DFT results

RuAl₁₂ (Im3̄) / r²SCAN / permittivity at 633 nm (ε1): -16 / permittivity at 633 nm (ε2): 48
YAgS₂ (Pnma) / r²SCAN / calculated least direct gap: 2.57 eV
Mo₃Ru₂Cu₃ (R32) / r²SCAN / density: 10.21 g/cm³ / mean distance to the nearest neighbour: 2.504 Å / lattice constant a: 7.088 Å / lattice constant c: 7.637 Å / mean distance from the Ru site to its 12 nearest neighbours: 2.713 Å
Na₂CoSe₂ (Ibam) / r²SCAN / mean field temperature: 440 K / Curie Weiss temperature: -456 K / magnon bandwidth: 84 meV / fastest magnon speed: 39 km/s
Ta₃Mo (P2₁/m) / r²SCAN / elastic constant (C11): 337 GPa / elastic constant (C12): 152 GPa / elastic constant (C13): 169 GPa / elastic constant (C22): 307 GPa / elastic constant (C23): 187 GPa / elastic constant (C33): 292 GPa
Li₂BeSi (F4̄3m) / GGA-PBEsol / hole mass (harmonic mean over directions): 0.107 m_e / shear modulus (Hill average): 66.34 GPa / Young's modulus (Hill average): 149.3 GPa / elastic constant C11: 134.0 GPa / elastic constant C12: 32.66 GPa
AgCuTiTe₃ (C2/m) / r2SCAN + spin-orbit coupling (remark: The undoped crystal's own electrons and holes change the coefficient by 10 μV/K or more up to 10¹⁹ per cm³ at 300 K, up to 10²⁰ at 600 K and up to 10²⁰ at 900 K, and the second set's often at heavier doping and lower temperature too. Those values hang on the gap, and on giving electrons and holes the same relaxation time. r2SCAN usually makes a gap too narrow. HSE06 gives these bands a gap of 0.46 eV) / undoped Seebeck coefficient (third, 300 K): 82 μV/K / undoped Seebeck coefficient (third, 600 K): 51 μV/K / undoped Seebeck coefficient (third, 900 K): 37 μV/K
ScTiH₃ (P4/nmm) / LDA / density: 3.59 g/cm³ / energy above competing phases: 61 meV/atom / states at Fermi level: 0.37 per eV per atom
EuPSe₃ (P2₁/c) / r2SCAN+rVV10 / vibrational free energy (50 K): 31 meV/atom / vibrational free energy (100 K): 25 meV/atom / vibrational free energy (200 K): 2 meV/atom / vibrational free energy (298 K): -33 meV/atom / vibrational free energy (600 K): -179 meV/atom / vibrational free energy (1000 K): -433 meV/atom
stannite-type Cu₂HgSiTe₄, Mn atom occupying a Si lattice site, 1 in 4 / HSE (remark: doubtful: it includes the strain energy of another functional's geometry) / substitution energy: 0.21 eV
YPoBr (Pmmn) / r2SCAN shifted to the HSE06 gap + spin-orbit coupling / calculated onset above band gap: 0.88 eV / onset of direct absorption at 10 per μm: 2.25 eV / direct absorption at 589 nm: 4.3 per μm / efficiency of an ideal solar cell 0.5 μm thick by direct absorption: 11.7 %
PdGa3 (Pnma) / r²SCAN / energy of formation: -0.29 eV per atom
Fe6RuGe (P4/mmm) / r²SCAN / density of states within about 0.2 eV of the Fermi level: 0.704 states/eV per atom / spin polarisation near the Fermi level: -28.08 % / largest spin moment on one atom: 2.661 μB
Sr2MnTiO6 (P4/mmm) / r²SCAN / Neel temperature: 110 K / mean field temperature: 204 K / Curie Weiss temperature: -228 K / magnon bandwidth: 36 meV / fastest magnon speed: 18 km/s / slowest magnon speed: 9.8 km/s
MnAlSi (P4/nmm) / HSE / calculated least direct gap: 2.20 eV
NbNi₈ (I4/mmm) / r²SCAN / reflectance (450 nm): 66 % / reflectance (550 nm): 65 % / reflectance (633 nm): 67 % / reflectance (650 nm): 67 %